DFT results

Within DFT (PBEsol), Mo$_{2}$AlRh (Cmmm) is found to have a lowest zone-center optical phonon frequency (negative if imaginary) of 80.67 cm-1.
V$_{2}$Ru$_{3}$Zn (P4/mmm) (-2.4% [001] uniaxial strain) was studied in r2SCAN meta-GGA, where its lowest zone-center optical phonon frequency (negative if imaginary) equals 119.7 cm-1.
LaCoIn$_{5}$ (P4/mmm) was studied in r2SCAN meta-GGA, where its lowest zone-center optical phonon frequency (negative if imaginary) equals 63.07 cm-1.
Within DFT (PBEsol), PdB (I4/mmm) is found to have a lowest zone-center optical phonon frequency (negative if imaginary) of 103.2 cm-1.
Y$_{2}$LuAlO (P4/mmm) (at 5 GPa) was studied in MACE-MPA-0 (machine-learned potential), where its lowest zone-center optical phonon frequency (negative if imaginary) equals 92.19 cm-1.
Within GFN1-xTB (tight binding), In$_{2}$Al$_{2}$NP$_{3}$ (Pmm2) (-3% [010] uniaxial strain) is found to have a lowest zone-center optical phonon frequency (negative if imaginary) of 51.59 cm-1.
Within HSE06+D3(BJ), TaS2 (R-3m) (+4.5% shear strain between [11-20] and [1-100]) is found to have a lowest zone-center optical phonon frequency (negative if imaginary) of 236.2 cm-1.
Within r2SCAN+rVV10, SnBeSeTe (P63mc) is found to have a lowest zone-center optical phonon frequency (negative if imaginary) of 14.96 cm-1.
CuScSn (P6$_{3}$mc) (in the unit cell of CuTiSn) was studied in PET-OMAD-S (machine-learned potential), where its lowest zone-center optical phonon frequency (negative if imaginary) equals 107.1 cm-1.
AuCu$_{4}$Sb (F$\bar{4}$3m) was studied in DFT (PBEsol), where its lowest zone-center optical phonon frequency (negative if imaginary) equals 20.52 cm-1.
TaMoW$_{8}$ (P$\bar{1}$) was studied in HSE06 hybrid DFT, where its lowest zone-center optical phonon frequency (negative if imaginary) equals 139.0 cm-1.
Within MACE-MPA-0 (machine-learned potential), Mn$_{2}$SiSe$_{4}$ (Cmmm) is found to have a lowest zone-center optical phonon frequency (negative if imaginary) of 79.18 cm-1.
Within DFT (PBEsol), MgLaZn$_{2}$In (I$\bar{4}$m2) is found to have a lowest zone-center optical phonon frequency (negative if imaginary) of 88.71 cm-1, a phonon contribution to the basal-plane electrical resistivity at 300 K of 25.99 μΩ cm, a ρ$_{ph}$(300 K) along c of 25.49 μΩ cm, an e-ph coupling constant of 0.397 and an electron mean free path (EMFP) at 300 K of 6.727 nm.
Within DFT (PBEsol), Ba$_{2}$SrCaAu (P4/mmm) is found to have a lowest zone-center optical phonon frequency (negative if imaginary) of 36.40 cm-1, a phonon contribution to the basal-plane electrical resistivity at 300 K of 39.10 μΩ cm, a ρ$_{ph}$(300 K) along c of 39.27 μΩ cm, an e-ph coupling constant of 0.197 and an electron mean free path (EMFP) at 300 K of 10.08 nm.
Within DFT (PBEsol), NaCaAt$_{3}$ (P6$_{3}$/mmc) (at 2 GPa) is found to have a lowest zone-center optical phonon frequency (negative if imaginary) of -67.65 cm-1, an average electronic part of the relative permittivity of 4.794, an orientationally averaged refractive index in the long-wavelength limit of 2.189 and a birefringence n$_{∥}$ − n$_{⊥}$ relative to the optic axis of -0.088.
Ba2IrZnN (P4/mmm) (+2% uniaxial strain along [110], other dimensions held) was studied in MACE-MPA-0 (machine-learned potential), where its lowest zone-center optical phonon frequency (negative if imaginary) equals 12.51 cm-1.